formula, symmetry, case, functional, result
technetium(III) chloride, R3̄m, -, r2SCAN+rVV10, theoretical layer band gap 1.12 eV; theoretical layer least direct gap 1.14 eV
TaPd5Ag2, I4/mmm, -, r2SCAN, unscreened plasma energy of free electrons 3.70 eV; least unscreened plasma energy over polarisations 3.51 eV; lowest plasmon 8.94 eV; sunlight absorbed by an opaque piece 40 %; daylight through a 10 nm film 12 %; width of hyperbolic range 0.00 eV
tetragonal inverse spinel magnesium orthostannate, -, -, r2SCAN, largest longitudinal e 0.00 C/m²; largest longitudinal d 0.0 pC/N; largest shear d 0.1 pC/N; size of hydrostatic d 0.0 pC/N; largest longitudinal g 0.0 mV m/N; largest thickness coupling k2 0.0 %
SnAu₂Cu₂, P4/mbm, -, r2SCAN, mean Bader basin volume (Cu) 11.4 Å³; mean Bader basin volume (Au) 20.1 Å³; mean Bader basin volume (Sn) 19.0 Å³
CrLaF₇, P2₁/c, -, r2SCAN+U, bulk over shear modulus 1.70; longitudinal sound speed 4.25 km/s; transverse sound speed 2.44 km/s; mean sound speed 2.71 km/s; Debye temperature 327 K; minimum lattice thermal conductivity 0.83 W/(m K)
Tl2Te3O7, P-1, at 300 K, r2SCAN, frequency below which heat is carried (50%) 40 cm-1; frequency below which heat is carried (90%) 406 cm-1
ordered In₀.₅Ga₀.₅Te, R3m, temperature: 300, r2SCAN+rVV10, lattice thermal conductivity in its best direction at 300 K by the Boltzmann equation in r2SCAN 8.42 W/(m K); mean lattice thermal conductivity with one isotope of each element at 300 K by the Boltzmann equation in r2SCAN 6.13 W/(m K); share of the heat-carrying phonons' scattering that is by four-phonon collisions at 300 K by the Boltzmann equation in r2SCAN 12.6 %; free path beyond which half of the heat is carried at 300 K by the Boltzmann equation in r2SCAN 76.8 nm; lattice thermal conductivity along a at 300 K by the Boltzmann equation in r2SCAN 8.42 W/(m K); lattice thermal conductivity along b at 300 K by the Boltzmann equation in r2SCAN 8.42 W/(m K)
Ir₂CoTi₃, P4/mmm, -, r2SCAN with spin–orbit coupling, "orbital moments (spins along c, Co) 0.043 μB; orbital moments (spins along c, Ir) 0.000 μB; orbital moments (spins along a, Co) 0.040 μB"
C14H19BrO4, P21, -, HSE06, theoretical band gap 5.20 eV
cubic Ge(110) with an orthorhombic PbZrO₃(001) overlayer, -, -, r2SCAN+rVV10 with HSE06 band edges, valence offset (film less substrate) -2.53 eV; conduction offset (film less substrate) 0.331 eV
AlMgCa, Amm2, -, r2SCAN, elastic constant (C44) 33.3 GPa; elastic constant (C55) 29.6 GPa; elastic constant (C66) 30.7 GPa
La₆N₅, C2/m, -, r2SCAN, magnetisation 0.058 T; spin polarisation at Fermi level -2 %